DFT results

crystal, space group, method, remark, result
cadmium carbodiimide, #166, DFT-LDA, -, "volume of the conventional unit cell (hexagonal axes, 12 atoms) 152.6 Å³; volume per atom 12.72 Å³"
Al2MoTe4, Cmcm, r²SCAN+rVV10, -, volume of the conventional unit cell 2829 Å³; number of formula units Z 12
NiHfAs2, #129, r2SCAN meta-GGA, -, volume of the conventional unit cell 127.6 Å³; number of formula units Z 2; volume per atom 15.95 Å³
LiPt2Fe, #123, MACE-MPA-0 (machine-learned potential), not the ground state, volume of the conventional unit cell (4 atoms) 55.13 Å³; volume per atom 13.78 Å³
V3GaO6, R3, GGA-PBEsol, -, volume of the conventional unit cell (hexagonal axes) 294.7 Å³; number of formula units Z 3; volume per atom 9.825 Å³
alpha-tin(II) oxide, #129, rVV10, -, volume of the conventional unit cell (Z = 2) 74.86 Å³
ZrPbN2, #166, r2SCAN meta-GGA, -, volume of the conventional unit cell (hexagonal axes) 178.1 Å³; number of formula units Z 3; volume per atom 14.84 Å³
AlGaTe3, #36, DFT-LDA, -, volume of the conventional unit cell (Z = 4) 553.9 Å³; volume per atom 27.70 Å³
MoNb, #65, GGA-PBEsol, -, volume of the conventional unit cell (4 atoms) 65.10 Å³
Ir2FeMg2, #129, r2SCAN meta-GGA, -, volume of the conventional unit cell 148.9 Å³; number of formula units Z 2; volume per atom 14.89 Å³
NbV2C, Cmcm, HSE06 hybrid DFT, -, volume of the conventional unit cell (16 atoms) 186.4 Å³; volume per atom 11.65 Å³
Al4RuMo, #65, PET-OMAD-S (machine-learned potential), -, volume of the conventional unit cell 172.2 Å³; number of formula units Z 2; volume per atom 14.35 Å³